Simulation summary

According to DFT (r2SCAN), In3PtRh2Y3 (space group P-62m) has a conventional cell volume of 192.5 Å³, a number of atoms in the cell of 9 and a volume per atom of 21.39 Å³.

At the DFT (r2SCAN) level, AuSb2 (space group Pa-3) shows a conventional cell volume (Z = 4) of 305.4 Å³.

At the hybrid DFT (HSE06) level, AgLaCa2F8 (space group I4/mmm) shows a conventional cell volume of 357.4 Å³ and a number of formula units Z of 2.

According to r²SCAN+rVV10, B4C (tetraboron carbide) (space group Cm) has a conventional cell volume of 216.0 Å³ and a number of formula units Z of 6.

At the hybrid DFT (HSE06) level, K2TiF6 (space group P-3m1) shows a conventional cell volume of 136.2 Å³, a number of atoms in the cell of 9 and a volume per atom of 15.13 Å³.

At the PET-OMAD-S (machine-learned potential) level, TiCdAs2 (space group R3m) shows a conventional cell volume (hexagonal axes, Z = 3) of 288.8 Å³.

According to r²SCAN+D4, YCl3 (yttrium trichloride) (space group C2/m) has a conventional cell volume (16 atoms) of 492.3 Å³ and a volume per atom of 30.77 Å³.

According to SevenNet-0 (machine-learned potential), PbHgCu2S4 (space group I-42m) has a conventional cell volume of 366.4 Å³ and a number of atoms in the cell of 16.

According to DFT (r2SCAN), Nb32N3 (space group P2/m) has a conventional cell volume of 595.7 Å³ and a number of formula units Z of 1.

At the r²SCAN+rVV10 level, Bi7Te (space group Pnnm) shows a conventional cell volume (Z = 4) of 1119 Å³ and a volume per atom of 34.98 Å³.

At the SevenNet-l3i5+D3(BJ) (machine-learned potential) level, ScLuSe2BrCl (space group Pmm2) shows a conventional cell volume of 159.3 Å³, a number of formula units Z of 1 and a volume per atom of 26.55 Å³.

According to PET-OMat-S (machine-learned potential), Fe4Cr (space group I4/mmm) has a conventional cell volume of 114.0 Å³ and a number of formula units Z of 2.

According to DFT (PBEsol), NbMoV4 (space group I-4m2) has a conventional cell volume (12 atoms) of 171.6 Å³.

At the PET-MAD (a learned potential that was trained on r²SCAN), at its own relaxed structure and not DFT's level, KB3O5 (potassium triborate) (space group P21/c) shows a conventional cell volume of 1300 Å³ and a number of formula units Z of 12.

According to PET-OMat-S (machine-learned potential), Ga2Fe9Ge (space group I4/mmm) has a conventional cell volume (Z = 2) of 282.3 Å³ and a volume per atom of 11.76 Å³.

According to DFT (LDA), Ta (space group Fd-3m) has a conventional cell volume of 427.6 Å³ and a number of atoms in the cell of 24.